MoB6O12 (R-3)
functional: r2SCAN+rVV10
formation energy per atom: -2.4 eV atom⁻¹

Ce2PuHf3N6 (C2/m)
functional: r2SCAN meta-GGA
D(EF): 0.58 per eV per atom

V3CrMn2 (P4/mmm)
functional: r2SCAN meta-GGA
on-site magnetic moment m_Cr: 1.78 μB
on-site magnetic moment m_Mn: 2.35 μB

La3MgIn3 (C2/m)
functional: r2SCAN meta-GGA
Weiss constant θ: 30 K

BaO (barium oxide) (P6_3/mmc), at 300 K
functional: r2SCAN+rVV10
50% quantile of the κL-weighted phonon frequency distribution: 44 cm^-1
90% quantile of the κL-weighted phonon frequency distribution: 117 cm^-1

Pt2SbSe3 (P-3m1)
functional: r2SCAN meta-GGA
nearest-neighbour bond length d(Pt–Se): 2.50 Å
nearest-neighbour bond length d(Pt–Sb): 2.73 Å

CuAuAl2S4 (I-42m)
functional: r2SCAN shifted to the HSE06 gap
ordinary index no at 589 nm (E ⊥ c): 2.65
nc(589 nm): 2.66

ZrIn(100) surface (P4/mmm), Zr termination above In
functional: r2SCAN meta-GGA
workfunction: 3.1 eV

K2ScNpS4 (P2/m)
functional: r2SCAN+rVV10
NV (300 K): 1.1e+19 cm⁻³
spacing between the uppermost valence band and the next one of like spin: 0.35 eV
energy spacing ΔE between the α- and β-spin valence-band tops: 2.23 eV

Ag2HgSnS4 (I-42m), holes
functional: HSE06 with spin–orbit coupling
Seebeck coefficient (1e+18 cm⁻³ doping, 900 K): 656 μV/K
Seebeck coefficient (1e+19 cm⁻³ doping, 900 K): 532 μV/K
Seebeck coefficient (1e+20 cm⁻³ doping, 900 K): 338 μV/K
Seebeck coefficient (1e+21 cm⁻³ doping, 900 K): 165 μV/K

Sc6MnSb2 (P-62m)
functional: r2SCAN meta-GGA
bulk modulus B0: 68 GPa

Sn4Bi (P2_1/c)
functional: r2SCAN+rVV10
Sn 5s projected DOS at the Fermi level (states/eV per Sn atom): 0.082
Sn 5p projected DOS at the Fermi level (states/eV per Sn atom): 0.38
Bi 6s projected DOS at the Fermi level (states/eV per Bi atom): 0.036
Bi 6p projected DOS at the Fermi level (states/eV per Bi atom): 0.46